Simulation summary

Calculations on TaMoNb4W6 (I4/mmm) with TPSS yield a cell volume of 398.0 Å³ and a number of atoms in the cell of 24. Calculations on Ti2Nb2N5 (Cmcm) with PBEsol yield a unit cell volume (36 atoms) of 377.6 Å³. Calculations on MgZnHf2O6 (R3) with SevenNet-l3i5 (machine-learned potential) yield a cell volume V (hexagonal axes) of 352.8 Å³ and a number of formula units Z of 3. Calculations on RbTe (Pbam) with PET-OMAD-S (machine-learned potential) yield a volume of the conventional unit cell of 301.6 Å³ and a number of atoms in the cell of 8.